DFT-r2SCAN run on B11 TiCu finished: worst-axis ρ_0λ = 16.1 ×10⁻¹⁶ Ω m²
r²SCAN+rVV10 with HSE06 band edges run on P-3m1 La2O3(0001) on Pmn21 Cu2MgSiSe4(010) finished: ΔE_v (La2O3 relative to Cu2MgSiSe4) = -2.00 eV, ΔE_c (La2O3 relative to Cu2MgSiSe4) = 1.16 eV
DFT-r2SCAN run on CdIr2Sn2 (P-3m1), +3% biaxial strain in the (0001) plane, other dimensions held (remark: doubtful) finished: strain-induced change in total energy = 31.28 meV atom⁻¹
DFT-r2SCAN run on Mg2Zn2S3Se (Pm), -0.8% [010] uniaxial strain finished: calculated E_g = 2.84 eV
DFT-r2SCAN run on Sr2Ga2Bi (Cmmm), +3% biaxial strain in the (001) plane, other dimensions held finished: calculated E_g = 0.00 eV
r²SCAN+rVV10 run on CuMnInTe3(010) slab (Cm), top layer CuMnInTe3, then CuMnInTe3, from the bulk band edges finished: VBM depth below vacuum = 5.06 eV
WC run on SrZrO2Te (P4mm) finished: E_form = -2.62 eV per atom
DFT-HSE06 run on Li2O (Pnma), XPS O 1s signal finished: binding energy E_B (E_VBM = 0) = 526.56 eV
r²SCAN with HSE06 band edges run on Mo/AlSb(110) interface (remark: this method failed a lab check: a barrier's change between two contacts on one III–V crystal; this method failed a lab check: a barrier's change between two nitrides or other such compounds on Si or Ge) finished: electron Schottky barrier = 0.75 eV, hole Schottky barrier = 0.82 eV
r²SCAN with HSE06 band edges run on orthorhombic Y2TiO5, antisite yttrium on the titanium sublattice (Y_Ti) finished: ε(0/1-) − E_v = 1.16 eV, E_c − ε(0/1-) = 4.03 eV
r²SCAN+rVV10 run on LiTlCdSe3 (Cm) finished: electron occupation of the 6s subshell per thallium atom = 1.2, centre of gravity of the occupied Tl 6s states with respect to the top of the valence band = -6.12 eV, electron occupation of the 6p subshell per thallium atom = 1.5, electron occupation of the 4d subshell per cadmium atom = 10, centre of gravity of the occupied Cd 4d states with respect to the top of the valence band = -7.71 eV, electron occupation of the 4p subshell per selenium atom = 4.8
DFT-HSE06 run on NaBaAgSnSe4(100) slab (I-4), 3.7 Å thick film finished: surface energy per unit area = 0.23 J/m²
r²SCAN+rVV10 run on CsAuCl4 (C2/c) finished: effective mass of electrons = 2.50 mₑ
DFT-r2SCAN run on CuCl2, two-dimensional crystal finished: density of states N(E) averaged over approximately E_F ± 0.2 eV = 1.006 states/eV per atom
DFT-r2SCAN run on CuNi2Te4 (Fd-3m) finished: N(E_F) = 0.51 per eV per atom
r²SCAN+U+rVV10 shifted to the HSE06 gap run on TlAgFe2Cl8 (R-3) finished: threshold energy for direct absorption of 1 per micrometer = 2.87 eV, calculated onset–gap separation (E_onset − E_gap) = 0.00 eV, threshold energy for direct absorption of 10 per micrometer = 2.97 eV, direct absorption coefficient at 589 nm = 0.00 per μm, theoretical maximum power conversion efficiency of a 0.5 μm thick solar cell from direct absorption = 5.4 %